Computed values

When Na3RhF6 in C2/m is calculated with r²SCAN, the unit cell volume (Z = 2) is 286.6 Å³.

When Pb2CdSnTe4 in P2/m is calculated with r²SCAN, the unit cell volume (8 atoms) is 259.6 Å³ and the volume per atom is 32.46 Å³.

We ran PBE0 on Ba3Mg2Cu2As4 in P-3m1 and found that its unit cell volume is 285.1 Å³ and its number of formula units Z is 1.

We ran HSE06 on Sc5HfAg4 in P4/mmm and found that its unit cell volume is 209.0 Å³, its number of formula units Z is 1 and its volume per atom is 20.90 Å³.

We ran N12 on MgCu2SnSe3Te in Cm and found that its unit cell volume (Z = 2) is 401.4 Å³ and its volume per atom is 25.09 Å³.

We ran PBEsol on KErS2 in P63/mmc and found that its unit cell volume is 198.2 Å³ and its number of atoms in the cell is 8.

We ran PBEsol on Mo2RhCo in Pmmn and found that its unit cell volume (8 atoms) is 107.3 Å³.

We ran HSE06+D3 on SiGe3S4Se4 in P1 and found that its unit cell volume is 328.0 Å³, its number of formula units Z is 1 and its volume per atom is 27.34 Å³.

We ran PBEsol on BaTiSe3 (barium titanium selenide) in Pm-3m and found that its unit cell volume (5 atoms) is 124.1 Å³.

We ran LDA on Zn2Sn2GeO8 in C2/m and found that its unit cell volume is 302.5 Å³ and its number of formula units Z is 2.

We ran PET-OMAD-S (machine-learned potential) on InBPSb in Pmm2 and found that its unit cell volume (Z = 2) is 164.0 Å³ and its volume per atom is 20.51 Å³.

When CdPbSnSe3 in P3m1 is calculated with PBEsol, the unit cell volume (6 atoms) is 154.1 Å³.

We ran HSE06 on cubic perovskite barium zirconate and found that its unit cell volume is 73.67 Å³ and its number of atoms in the cell is 5.

We ran r²SCAN on Nd2Zn6Sn3 in P-62m and found that its unit cell volume (Z = 1) is 233.6 Å³ and its volume per atom is 21.24 Å³.

When LiYTe2 in R3m is calculated with r2SCAN+D3(BJ), the unit cell volume (hexagonal axes, 12 atoms) is 435.9 Å³.

When Mn2HTeBr in I4mm is calculated with r2SCAN+rVV10, the unit cell volume is 215.3 Å³ and the number of formula units Z is 2.

We ran r2SCAN+U on Zn11Fe6Ti6O32 in R-3m and found that its unit cell volume (hexagonal axes) is 1797 Å³, its number of atoms in the cell is 165 and its volume per atom is 10.89 Å³.

We ran PBEsol on MnW in Pm-3m and found that its unit cell volume (2 atoms) is 26.17 Å³.

We ran PBEsol on Pb3ZnSe3Te in Pmm2 and found that its unit cell volume is 283.4 Å³, its number of atoms in the cell is 8 and its volume per atom is 35.42 Å³.

We ran PBE+U on Ca3CrGaO6 in R-3c and found that its unit cell volume (hexagonal axes) is 796.0 Å³ and its number of formula units Z is 6.

When ilmenite-type lithium tantalate is calculated with RPBE, the unit cell volume (hexagonal axes, Z = 6) is 357.4 Å³.

We ran r²SCAN on Fe2Pt in C2/m and found that its unit cell volume is 161.0 Å³ and its number of atoms in the cell is 12.

When Be2SeS in Cmmm is calculated with B1WC, the unit cell volume is 258.2 Å³ and the number of formula units Z is 4.

We ran PBE on ZnCo2Te4 in Fd-3m and found that its unit cell volume (56 atoms) is 1318 Å³.

We ran PET-OMAD-S (machine-learned potential) on Pb2CdSnSe4 in R3m and found that its unit cell volume (hexagonal axes) is 630.9 Å³ and its number of formula units Z is 3.

When SnO2 in P42/nmc is calculated with PBEsol, the unit cell volume (6 atoms) is 68.39 Å³ and the volume per atom is 11.40 Å³.

When CoNi5 in P2/m is calculated with HSE06, the unit cell volume is 67.07 Å³ and the number of formula units Z is 1.

When Hg2FeF5 in I-4 is calculated with r²SCAN, the unit cell volume (16 atoms) is 360.5 Å³.

We ran r2SCAN+D4 on LiMoO3Cl in P2_1/m and found that its unit cell volume is 176.5 Å³ and its number of formula units Z is 2.

We ran TPSS on Fe (iron) in Fm-3m (remark: doubtful) and found that its unit cell volume is 39.91 Å³ and its number of atoms in the cell is 4.

When Pd2Cu2InSn in I4mm is calculated with MACE-MPA-0 (machine-learned potential), the unit cell volume is 205.6 Å³, the number of formula units Z is 2 and the volume per atom is 17.13 Å³.

When Sc4SbTe3 in Pmm2 is calculated with r2SCAN+D3(BJ)-ATM, the unit cell volume is 203.5 Å³ and the number of atoms in the cell is 8.